Calculated properties

Compound & Space group & System & Method & Remark & Result \\
\hline
cubic ordered Hg₀.₂₅Cd₀.₇₅Te & P4̄3m & In on the Cd site, under the most favorable growth conditions for the defect & r²SCAN+rVV10 with HSE06 band edges & - & formation energy with Fermi level at valence band top (charge +1) -0.58 eV; formation energy with Fermi level at valence band top (charge 0) 0.54 eV \\
monoclinic Cu₂HfTe₃ & C2/m & Cu vacancy, 4i site, fractional coordinates 0.29, 0, 0.58, growth regime where this defect forms most readily & r²SCAN with HSE06 band edges & - & formation energy with Fermi level at valence band top (charge 0) 0.15 eV; formation energy with Fermi level at valence band top (charge -1) 0.17 eV \\
CaC2O4 & Pmna & S on O's site, site 4h at 0 0.47 0.18, in the growth that favours it most & r²SCAN with HSE06 band edges & - & formation energy with Fermi level at valence band top (charge 0) 0.82 eV; formation energy with Fermi level at valence band top (charge -1) 5.88 eV \\
tetragonal CuAlSnSe₄ & I4̄ & Sn vacancy, under the most favorable growth conditions for the defect & r²SCAN+rVV10 with HSE06 band edges & further charges may be stable & formation energy with Fermi level at valence band top (charge +2) 1.59 eV; formation energy with Fermi level at valence band top (charge +1) 2.06 eV; formation energy with Fermi level at valence band top (charge 0) 1.43 eV; formation energy with Fermi level at valence band top (charge -2) 4.01 eV; formation energy with Fermi level at valence band top (charge -3) 5.90 eV; formation energy with Fermi level at valence band top (charge -4) 7.60 eV \\
ZnSc2O4 & Fd-3m & Zn on Sc's site, in the growth that favours it most & r²SCAN with HSE06 band edges & further charges may be stable & formation energy with Fermi level at valence band top (charge +1) 2.23 eV; formation energy with Fermi level at valence band top (charge 0) 1.50 eV; formation energy with Fermi level at valence band top (charge -1) 2.71 eV \\
monoclinic Y₂OS₂ & P2₁/c & Cr on the Y site, 4e site at (0.36, 0.55, 0.25), most favorable growth conditions for the defect & r²SCAN with HSE06 band edges & further charges may be stable & formation energy with Fermi level at valence band top (charge +4) 0.46 eV; formation energy with Fermi level at valence band top (charge +3) 0.21 eV; formation energy with Fermi level at valence band top (charge +2) 0.38 eV; formation energy with Fermi level at valence band top (charge +1) 1.17 eV; formation energy with Fermi level at valence band top (charge 0) 1.81 eV; formation energy with Fermi level at valence band top (charge -1) 3.45 eV \\
orthorhombic ordered InAs₀.₂₅P₀.₇₅ & Amm2 & Se on the P site, 4d site at (0, 0.25, 0.62), at the chemical potential limit giving the lowest defect formation energy & r²SCAN+rVV10 with HSE06 band edges & - & formation energy with Fermi level at valence band top (charge +1) -0.68 eV; formation energy with Fermi level at valence band top (charge 0) 0.42 eV \\
antifluorite Na2Se & Fm-3m & interstitial H, in the growth that favours it most & r²SCAN+rVV10 with HSE06 band edges & - & formation energy with Fermi level at valence band top (charge +1) 0.17 eV; formation energy with Fermi level at valence band top (charge 0) 1.85 eV; formation energy with Fermi level at valence band top (charge -1) 4.17 eV \\